magnesium manganese oxide (MgMnO₂) (space group P4/mmm, tetragonal); PET-OMat-S (machine-learned potential) (remark: not the ground state); volume of the conventional unit cell: 44.34 Å³; number of atoms in the cell: 4; volume per atom: 11.09 Å³
perovskite FeNaF₃; DFT-HSE06; volume of the conventional unit cell (Z = 4): 247.1 Å³
cobalt zinc gallium nitride (Co₄ZnGaN₂) (space group P6̄m2, hexagonal); DFT-PBEsol; volume of the conventional unit cell: 79.54 Å³; number of atoms in the cell: 8; volume per atom: 9.943 Å³
NiFe intermetallic (space group P6̄m2, hexagonal); EAM (force field); volume of the conventional unit cell: 22.61 Å³; number of atoms in the cell: 2
yttrium hafnium phosphide (YHf₂P₃) (space group Immm, orthorhombic); DFT-r2SCAN; volume of the conventional unit cell: 230.9 Å³; number of formula units Z: 2
CsRbK2ZnSb2 (space group R3m); PET-OMat-S (machine-learned potential); volume of the conventional unit cell (hexagonal axes): 1017 Å³; number of formula units Z: 3
cesium thallium oxide (CsTl₅O₈) (space group C2/m, monoclinic); DFT-r2SCAN; volume of the conventional unit cell (28 atoms): 464.0 Å³; volume per atom: 16.57 Å³
Li₇N₂At (space group R3m, rhombohedral); DFT-r2SCAN; volume of the conventional unit cell (hexagonal axes): 843.0 Å³; number of formula units Z: 6
vanadium ruthenium germanide (V₂Ru₃Ge₂) (space group R3m, rhombohedral); DFT-r2SCAN; volume of the conventional unit cell (hexagonal axes): 303.6 Å³; number of formula units Z: 3
Al₂Ga₂PAs₃ (space group P3m1, trigonal); PET-OMAD-S (machine-learned potential); volume of the conventional unit cell: 177.3 Å³; number of formula units Z: 1
Hf₂PoO₆ (space group P3̄1m, trigonal); DFT-r2SCAN; volume of the conventional unit cell (Z = 1): 120.4 Å³
SnPb₃ intermetallic (space group P4̄m2, tetragonal); PET-MAD-S 1.6 (machine-learned potential); volume of the conventional unit cell (4 atoms): 159.0 Å³; volume per atom: 39.75 Å³
TaLuLaAsO₈ (space group Cm, monoclinic); MACE-MPA-0 (machine-learned potential); volume of the conventional unit cell (24 atoms): 307.1 Å³
CrSiO₅ (space group Cmc2₁, orthorhombic); r²SCAN+rVV10; volume of the conventional unit cell (28 atoms): 397.3 Å³
Te₈O₁₇F₁₅ (space group P1, triclinic); DFT-HSE06; volume of the conventional unit cell (Z = 2): 1201 Å³
FeCo₇ intermetallic (space group P4/mmm, tetragonal); MEAM (force field); volume of the conventional unit cell (Z = 1): 89.54 Å³; volume per atom: 11.19 Å³
hafnium titanium carbide (Hf₂Ti₃C₄) (space group C2/m, monoclinic); DFT-r2SCAN; volume of the conventional unit cell: 220.7 Å³; number of atoms in the cell: 18; volume per atom: 12.26 Å³
TiOHCl (space group Pmm2, orthorhombic); DFT-PBE; volume of the conventional unit cell (Z = 1): 51.99 Å³
NiCu2Al5 (space group R3m); DFT-r2SCAN; volume of the conventional unit cell (hexagonal axes): 351.8 Å³; number of atoms in the cell: 24; volume per atom: 14.66 Å³
MnFe₂CoNi₈ intermetallic (space group P4mm, tetragonal); PET-OMat-S (machine-learned potential); volume of the conventional unit cell: 133.1 Å³; number of atoms in the cell: 12
cubic BaCl₂; PET-OMAD-S+D3(BJ) (machine-learned potential); volume of the conventional unit cell: 367.9 Å³; number of atoms in the cell: 12; volume per atom: 30.66 Å³
SrP (space group P-62m); DFT-r2SCAN; volume of the conventional unit cell: 341.9 Å³; number of formula units Z: 6
double perovskite MoCaBa₂O₆; DFT-r2SCAN; volume of the conventional unit cell: 590.8 Å³; number of formula units Z: 4; volume per atom: 14.77 Å³
potassium chromium fluoride (KCr₂F₆) (space group I2₁2₁2₁, orthorhombic); r²SCAN+U; volume of the conventional unit cell (36 atoms): 622.8 Å³